formula; space group; functional; result
TiNbGe₂Si₂; C2, no. 5; PBEsol+DMFT; linear specific heat coefficient γ 4.416 mJ/(mol K²)
YZr₅N₄; C2/m, no. 12; r²SCAN; "E_above_hull 76 meV per atom; E_coh per atom 6.71 eV per atom; density of states at the Fermi level 0.37 per eV per atom; bare Sommerfeld coefficient 8.8 mJ/(mol K²); density ρ 6.59 g/cm³"